Crystal	Symmetry	System	Functional	Remark	Binding energy of one added Zn atom [eV]
GeSiS4	I-4	interstitial Zn	r2SCAN	with the framework broken	-0.91